DFT results

## melt-quenched amorphous Si:H (45 at.% H, density 1.650 g/cm³)
r2SCAN+rVV10 results
remark: a learned potential made the glass
vibrational entropy at 300 K: 1.82 k_B per atom
zero-point energy (ZPE): 126 meV atom⁻¹

## melt-quenched amorphous lanthanum yttrium barium oxide (La$_{0.73}$Y$_{0.18}$Ba$_{0.09}$O$_{1.455}$)
r2SCAN+rVV10 results
remark: a learned potential made the glass
vibrational entropy at 300 K: 3.26 k_B per atom
zero-point energy (ZPE): 47.3 meV atom⁻¹